Computed values

r2SCAN meta-GGA predicts that the Mössbauer hyperfine parameters of 237Np in orthorhombic Np has a mean IS (vs. NpAl₂) of -7 mm/s.